K2TiO3 in Cmcm, Cl on O's site, site 4c at 0 0.84 0.25 / HSE06 hybrid DFT / (+/0) CTL above the VBM: 3.68 eV / (+/0) CTL below the CBM: 1.51 eV
wurtzite AlN, P_N / HSE06 hybrid DFT (remark: further charges may be stable) / (4+/3+) CTL above the VBM: 0.01 eV / (4+/3+) CTL below the CBM: 5.59 eV / (3+/2+) CTL above the VBM: 0.27 eV / (3+/2+) CTL below the CBM: 5.33 eV / (2+/+) CTL above the VBM: 0.62 eV / (2+/+) CTL below the CBM: 4.98 eV
Ba3ThSe5S2 in Imm2, #44, As_S / r²SCAN+rVV10 with HSE06 band edges / (+/0) CTL above the VBM: 1.04 eV / (+/0) CTL below the CBM: 1.45 eV / (0/-) CTL above the VBM: 1.16 eV / (0/-) CTL below the CBM: 1.32 eV
MgHgCd2Se4 in I-42m, #121, V_Mg / HSE06 hybrid DFT / (2+/0) CTL above the VBM: 0.60 eV / (2+/0) CTL below the CBM: 1.00 eV / (0/2-) CTL above the VBM: 1.02 eV / (0/2-) CTL below the CBM: 0.58 eV
Cu2CdSiSe2S2 in C2, #5, V_Cu / r²SCAN with HSE06 band edges / (0/-) CTL above the VBM: 0.10 eV / (0/-) CTL below the CBM: 1.77 eV
beta-Si3N4, (V_N + C_Si) complex / PBE0 (remark: C_Si–v_N(-3) can rearrange into a lower defect; C_Si–v_N can rearrange into a lower defect) / (2-/3-) CTL above the VBM: 5.15 eV
Ag2ZnGeSe4 in I-4, Ge on Zn's site / HSE06 hybrid DFT (remark: further charges may be stable) / (2+/+) CTL above the VBM: 0.73 eV / (2+/+) CTL below the CBM: 0.53 eV / (+/0) CTL above the VBM: 0.76 eV / (+/0) CTL below the CBM: 0.50 eV
4M-YSeF, Y_i / DD-RSH-CAM / (0/-) CTL above the VBM: 3.68 eV / (0/-) CTL below the CBM: 0.03 eV
theta-Al2O3 in C2/m, #12, (V_O + N_O) complex / PBE0 / (+/-) CTL above the VBM: 4.35 eV
NbS3 in P2_1/c, #14, N_S, Wyckoff 4e, x = 0.13, y = 0.07, z = 0.92 / HSE06 hybrid DFT / (+/0) CTL above the VBM: 0.32 eV / (+/0) CTL below the CBM: 0.78 eV / (0/-) CTL above the VBM: 0.88 eV / (0/-) CTL below the CBM: 0.22 eV
Cs2Ac2ZrSe6 in C2/m, N on Se's site, site 4i at 0.23 0 0.31 / r²SCAN+rVV10 with HSE06 band edges / (2+/+) CTL above the VBM: 0.30 eV / (2+/+) CTL below the CBM: 2.38 eV / (0/-) CTL above the VBM: 0.73 eV / (0/-) CTL below the CBM: 1.95 eV
HoMoB4 in Pbam, #55, H_i / r²SCAN with HSE06 band edges (remark: 4f levels left out) / (+/0) CTL above the VBM: 0.50 eV / (+/0) CTL below the CBM: 0.01 eV
orthorhombic As2O5, Ge_As, Wyckoff site 4a, x = 0.12, y = 0.65, z = 0.9 / r²SCAN with HSE06 band edges / (0/-) CTL above the VBM: 1.54 eV / (0/-) CTL below the CBM: 2.23 eV
GaSe in C2/m, F on Se's site, site 4i at 0.34 0 0.94 / r²SCAN+rVV10 with HSE06 band edges (remark: further charges may be stable) / (+/-) CTL above the VBM: 1.18 eV / (+/-) CTL below the CBM: 0.98 eV
MgGa4O7 in C2/c, Zn on Ga's site, site 8f at 0.12 0.44 0.71 / r²SCAN with HSE06 band edges / (0/-) CTL above the VBM: 1.67 eV / (0/-) CTL below the CBM: 2.84 eV
Y2ZnO4 in C2/m, Cl on O's site, site 4i at 0.3 0 0.93 / r²SCAN with HSE06 band edges / (+/-) CTL above the VBM: 2.81 eV / (+/-) CTL below the CBM: 1.82 eV
anosovite-type Ta3N5, La_Ta, Wyckoff site 8f, x = 0, y = 0.13, z = 0.56 / HSE06 hybrid DFT / (4+/0) CTL above the VBM: 0.67 eV / (4+/0) CTL below the CBM: 1.57 eV / (0/2-) CTL above the VBM: 1.44 eV / (0/2-) CTL below the CBM: 0.80 eV
MgSe2O5 in Pbcn, #60, O_i / r²SCAN with HSE06 band edges (remark: further charges may be stable) / (-/2-) CTL above the VBM: 2.44 eV / (-/2-) CTL below the CBM: 1.96 eV
Ag3BO3 in R-3c, interstitial O / HSE06 hybrid DFT / (+/0) CTL above the VBM: 0.53 eV / (+/0) CTL below the CBM: 1.69 eV / (0/-) CTL above the VBM: 0.62 eV / (0/-) CTL below the CBM: 1.59 eV / (-/2-) CTL above the VBM: 1.05 eV / (-/2-) CTL below the CBM: 1.17 eV
Mg2SnGeP4 in I-4, #82, V_P / DD-RSH-CAM / (0/-) CTL above the VBM: 1.37 eV / (0/-) CTL below the CBM: 1.04 eV
PbIBr in Pnma, Br vacancy / r²SCAN+rVV10 with HSE06 band edges (remark: further charges may be stable) / (+/-) CTL above the VBM: 2.35 eV / (+/-) CTL below the CBM: 0.91 eV
double perovskite Ba2ScTaO6 in Fm-3m, O vacancy / HSE06 hybrid DFT (remark: further charges may be stable) / (2+/+) CTL above the VBM: 3.27 eV / (2+/+) CTL below the CBM: 1.38 eV / (+/0) CTL above the VBM: 4.16 eV / (+/0) CTL below the CBM: 0.50 eV
SrCaF4 in R-3m, #166, S_F, multiplicity 6, Wyckoff letter c, fractional position 0, 0, 0.13 / HSE06 hybrid DFT (remark: further charges may be stable) / (0/-) CTL above the VBM: 4.84 eV / (0/-) CTL below the CBM: 4.20 eV
wolframite-type ScTaO4, O_i / HSE06 hybrid DFT / (0/2-) CTL above the VBM: 2.76 eV / (0/2-) CTL below the CBM: 3.06 eV